| compound | symmetry | method | M_tot (noncollinear) [μB per formula unit] |
|---|---|---|---|
| antiperovskite Mn3CuN | Pm-3m | r²SCAN, by a search for non-collinear orders | 6.29 |